LDA predicts that the (100) surface of Ca4Sb2N (I4/mmm) (4.7 Å film) has a work function of 4.10 eV.

r²SCAN+U predicts that trigonal RbPuSnCl6 (P312, no. 149) has a site moments (Pu) of 4.72 μB.